Computed values

crystal & space group & theory & unit cell volume [Å³] & number of formula units Z \\
\hline
LiClF2 & No. 12 & PBEsol & 104.4 & 2 \\